Calculated properties

Ta3Nb2CN4 (P3m1) / HSE06 / unit cell volume (Z = 1) 108.0 Å³